Calculated properties

r²SCAN predicts that Hf2Zr6Pd3Ag (P4/mmm) has an energy above the ground-state hull of 0.0 meV/atom, a cohesive energy E_c of 5.57 eV atom⁻¹, a DOS at the Fermi level of 0.58 per eV per atom, a band-structure Sommerfeld coefficient γ_band of 16.3 mJ/(mol K²), a mass per unit volume of 9.14 g/cm3 and a formation energy E_f calculated with spin–orbit coupling (SOC) of -0.404 eV atom⁻¹.
PBEsol+DMFT gives Pd3Te2 (R32) an electronic specific heat coefficient C_el/T of 3.965 mJ/(mol K²).
r²SCAN predicts that La8CoRh3 (R-3m) has an energy above the ground-state hull of 47 meV/atom, a cohesive energy E_c of 4.82 eV atom⁻¹, a DOS at the Fermi level of 0.88 per eV per atom, a band-structure Sommerfeld coefficient γ_band of 25.0 mJ/(mol K²) and a mass per unit volume of 6.48 g/cm3.
In the lab, FeSi (P213) shows a density of 6.17 g/cm³. In the lab, FeSi (cubic, P213) shows a Sommerfeld coefficient of 5.1 mJ/(mol K²) (linear term below 0.1 K, from defect-induced carriers). r²SCAN predicts that FeSi (P21/c) has an energy above the ground-state hull of 45 meV/atom, a cohesive energy E_c of 4.90 eV atom⁻¹, a DOS at the Fermi level of 0.40 per eV per atom, a band-structure Sommerfeld coefficient γ_band of 1.90 mJ/(mol K²) and a mass per unit volume of 6.36 g/cm3.
PBEsol+DMFT predicts that Cu2VAlO4 (P-3m1) has an electronic specific heat coefficient C_el/T of 32.040 mJ/(mol K²).
PBEsol+DMFT predicts that HfVSe2Te2 (P3m1) (at 1.5 GPa) has an electronic specific heat coefficient C_el/T of 38.502 mJ/(mol K²).
r²SCAN gives MgAgAuZn2 (Cmcm) an energy above the ground-state hull of 94 meV/atom, a cohesive energy E_c of 2.37 eV atom⁻¹, a DOS at the Fermi level of 0.29 per eV per atom, a band-structure Sommerfeld coefficient γ_band of 3.35 mJ/(mol K²), a mass per unit volume of 8.76 g/cm3 and a formation energy E_f calculated with spin–orbit coupling (SOC) of -0.187 eV atom⁻¹.
PBEsol+DMFT predicts that Y2FeC2 (C2/m) has an electronic specific heat coefficient C_el/T of 19.910 mJ/(mol K²).
r²SCAN gives pentlandite-type Co9Se8 an energy above the ground-state hull of 88 meV/atom, a cohesive energy E_c of 3.89 eV atom⁻¹, a DOS at the Fermi level of 0.53 per eV per atom, a band-structure Sommerfeld coefficient γ_band of 21.2 mJ/(mol K²) and a mass per unit volume of 6.82 g/cm3.
r2SCAN+rVV10 predicts that C:H glass (44 at.% H, mass density 1.779 g cm⁻³) (remark: a learned potential made the glass) has a vibrational entropy at room temperature of 0.649 k_B per atom and a zero-point vibrational energy of 231 meV/atom.
r²SCAN predicts that PdPt3Zn7 (Cmcm) has an energy above the ground-state hull of 46 meV/atom, a cohesive energy E_c of 3.34 eV atom⁻¹, a DOS at the Fermi level of 0.26 per eV per atom, a band-structure Sommerfeld coefficient γ_band of 6.8 mJ/(mol K²), a mass per unit volume of 11.7 g/cm3 and a formation energy E_f calculated with spin–orbit coupling (SOC) of -0.464 eV atom⁻¹.
As measured, WB (I41/amd) has a heat capacity of 33.52 J/(mol K) (298.16 K). r²SCAN predicts that alpha-WB (I4_1/amd) has a heat capacity at 50 K and constant volume of 6.2 J/(mol K), a heat capacity at 100 K and constant volume of 17.2 J/(mol K), a heat capacity at 200 K and constant volume of 29.4 J/(mol K), a heat capacity at 298 K and constant volume of 37.2 J/(mol K), a heat capacity at 600 K and constant volume of 45.8 J/(mol K) and a heat capacity at 1000 K and constant volume of 48.4 J/(mol K).
r²SCAN predicts that BeCN2 (I-42d) has a vibrational entropy at 50 K of 0.8 J/(mol K), a vibrational entropy at 100 K of 6.0 J/(mol K), a vibrational entropy at 200 K of 22.8 J/(mol K), a vibrational entropy at 298 K of 40.8 J/(mol K), a vibrational entropy at 600 K of 88.0 J/(mol K) and a vibrational entropy at 1000 K of 130.8 J/(mol K).
a learned potential, quasi-harmonic to first order, at constant pressure, without any electrons' part, on a structure that the potential relaxed and DFT didn't predicts that BiPtRhIrO6 (P2/m) has a C_p at room temperature (MLIP) of 187 J/(mol K).
r²SCAN predicts that YCu11Ga (C2/m) has an energy above the ground-state hull of 29 meV/atom, a cohesive energy E_c of 3.95 eV atom⁻¹, a DOS at the Fermi level of 0.35 per eV per atom, a band-structure Sommerfeld coefficient γ_band of 10.7 mJ/(mol K²) and a mass per unit volume of 8.35 g/cm3.
PBEsol+DMFT predicts that the (110) surface of VPtGa (I4mm) (3.9 Å film) has an electronic specific heat coefficient C_el/T of 14.019 mJ/(mol K²).